DFT results

| Formula | Space group | Functional | Result |
|---|---|---|---|
| TaPt2 | Cmcm | PET-MAD-S 1.6 (machine-learned potential) | unit cell volume (12 atoms) 193.3 Å³ |
| K<sub>2</sub>C<sub>4</sub>N<sub>4</sub>IBr | C2/m, No. 12 | PET-MAD-S 1.6 (machine-learned potential) | conventional cell volume 599.1 Å³; number of formula units Z 2; volume per atom 24.96 Å³ |
| calcium titanium tin oxide Ca<sub>2</sub>TiSnO<sub>6</sub> | Fm-3m, No. 225 | PBEsol | unit-cell volume 486.2 Å³; number of atoms in the cell 40 |
| Ta<sub>3</sub>W<sub>5</sub> intermetallic | P4/mmm, No. 123 | r2SCAN | cell volume 132.5 Å³; number of atoms in the cell 8 |
| KNaLiNiO2 | I-4m2 | PET-OMat-S (machine-learned potential) | volume of the unit cell 184.7 Å³; number of atoms in the cell 12 |
| yttrium iron cobalt silicide Y<sub>2</sub>Fe<sub>3</sub>CoSi<sub>4</sub> | P-4m2, No. 115 | r2SCAN | unit cell volume (10 atoms) 151.3 Å³ |
| Sc<sub>6</sub>IrAg<sub>5</sub> intermetallic | Immm, No. 71 | r2SCAN | volume of the unit cell 463.4 Å³; number of formula units Z 2 |
| strontium nitride SrN<sub>2</sub> | C2/c, No. 15 | HSE06 | cell volume 184.4 Å³; number of formula units Z 4 |
| molybdenum vanadium carbide MoV<sub>2</sub>C | Cmcm, No. 63 | PBEsol | cell volume 177.3 Å³; number of formula units Z 4 |
| Sm<sub>4</sub>GaSbS<sub>9</sub> | Aea2, No. 41 | HSE06+D3 | unit-cell volume (120 atoms) 2606 Å³ |
| Ta3Ru3Pd2 | Pmmm | PBEsol | conventional cell volume (8 atoms) 120.6 Å³; volume per atom 15.08 Å³ |
| indium gallium germanide InGa<sub>2</sub>Ge | Pmmm, No. 47 | r2SCAN | volume of the conventional unit cell (Z = 1) 83.03 Å³; volume per atom 20.76 Å³ |
| GaRe3N6 | P6322 | r2SCAN | unit-cell volume (Z = 2) 216.2 Å³ |
| ScIn<sub>4</sub> intermetallic | I4/m, No. 87 | r2SCAN | unit cell volume (Z = 2) 238.8 Å³ |
| GaSc<sub>2</sub>BP<sub>4</sub> | Pm, No. 6 | PBEsol | cell volume V 132.7 Å³; number of formula units Z 1 |
| KMgBiH6 | P3m1, trigonal | r2SCAN | unit cell volume (9 atoms) 144.7 Å³; volume per atom 16.08 Å³ |
| Sb4Te | R-3m | r²SCAN+D4 | conventional cell volume (hexagonal axes) 3677 Å³; number of formula units Z 24; volume per atom 30.64 Å³ |
| lithium aluminum hydride LiAlH<sub>4</sub> | I4<sub>1</sub>/a, No. 88 | PET-MAD-S 1.6 (machine-learned potential) | unit cell volume 213.7 Å³; number of formula units Z 4 |
| RuCu | P2/m | r2SCAN | volume of the unit cell (80 atoms) 1005 Å³; volume per atom 12.56 Å³ |
| hafnium zirconium titanium oxide HfZrTi<sub>2</sub>O<sub>8</sub> | C222, No. 21 | PBEsol | unit-cell volume 304.1 Å³; number of formula units Z 2 |
| strontium platinum germanide Sr<sub>2</sub>PtGe<sub>2</sub> | C2/m, No. 12 | r2SCAN | unit-cell volume 501.8 Å³; number of formula units Z 4; volume per atom 25.09 Å³ |
| neodymium iron copper germanide NdFeCuGe<sub>2</sub> | I-4m2, No. 119 | r2SCAN | unit-cell volume 176.0 Å³; number of atoms in the cell 10 |
| lithium indium oxide LiInO<sub>2</sub> | R-3m, No. 166 | MACE-MPA-0 (machine-learned potential) | unit cell volume (hexagonal axes, 12 atoms) 135.7 Å³; volume per atom 11.31 Å³ |
| delafossite NdCuO<sub>2</sub> | - | r2SCAN | unit cell volume (hexagonal axes) 206.5 Å³; number of formula units Z 3 |
| hafnium oxide HfO<sub>2</sub> | C2/m, No. 12 | PET-OMAD-S (machine-learned potential) | cell volume (Z = 6) 257.4 Å³ |
| Li<sub>3</sub>AlGeO<sub>5</sub> | Cm, No. 8 | r²SCAN+rVV10 | unit-cell volume 160.4 Å³; number of formula units Z 2 |
| CoNi intermetallic | C2/m, No. 12 | MACE-MPA-0 (machine-learned potential) | cell volume 87.33 Å³; number of atoms in the cell 8; volume per atom 10.92 Å³ |
| monoclinic Cu2SiS3 | Cc | r2SCAN | volume of the conventional unit cell (24 atoms) 417.7 Å³ |
| CsIO<sub>3</sub> | Pmn2<sub>1</sub>, No. 31 | r2SCAN | unit cell volume (Z = 2) 204.7 Å³ |
| calcium aluminum oxide Ca<sub>2</sub>AlO<sub>4</sub> | I4/mmm, No. 139 | r²SCAN+D3(BJ) | volume of the conventional unit cell (14 atoms) 158.2 Å³ |
| Ti<sub>2</sub>Ru<sub>3</sub>IrAl<sub>2</sub> intermetallic | P4/mmm, No. 123 | r²SCAN+SOC | unit cell volume (8 atoms) 111.0 Å³; volume per atom 13.88 Å³ |
| C14 HfAl<sub>2</sub> | P6<sub>3</sub>/mmc, No. 194 | PET-OMat-S (machine-learned potential) | volume of the unit cell (Z = 4) 207.7 Å³ |